{"compound": "XeCl2", "space_group": "#139", "method": "r²SCAN", "total spin moment [μB per formula unit]": 0.00}